We ran r2SCAN+U on nickel dichromate (NiCr₂O₇) (space group #4) and found that its magnetic moment is 0.00 μB per formula unit.
We ran DFT (r2SCAN) on RhSnCl₅ (space group #19) and found that its magnetic moment is 0.00 μB/formula unit.
When BiSbO₃ (space group #14) is calculated with r2SCANh, the magnetic moment is 0.00 μB/formula unit.
We ran DFT (r2SCAN) on MnAu4In (space group P4/mmm) and found that its net magnetic moment is 0.00 μB per formula unit.
When LiSc₇B₈O₄ (space group #164) is calculated with DFT (r2SCAN), the total magnetic moment per formula unit is 0.00 μB.
We ran DFT (PBE) on tin(IV) fluoride (SnF₄) (space group #98) and found that its total magnetic moment is 0.00 μB per formula unit.
When Ca3(BO3)P (space group P63/mmc) is calculated with DFT (r2SCAN), the total magnetic moment per formula unit is 0.00 μB.
When Co2MnGe (space group Fm-3m) is calculated with vdW-DF3-opt2, the magnetic moment per formula unit is 5.0 μB.
When Nb₆FeRu₅ (space group #12) is calculated with DFT (r2SCAN), the total magnetic moment is 0.00 μB/formula unit.
We ran DFT (r2SCAN) on KCd(CO₃)F (space group #174) and found that its total spin moment is 0.00 μB/formula unit.
We ran r2SCAN+U on SrLaCuGaO₅ (space group #8) and found that its magnetic moment per formula unit is 0.00 μB.
We ran DFT (r2SCAN) on CaMn2N2 (space group P42/nmc) and found that its magnetic moment per formula unit is 0.00 μB.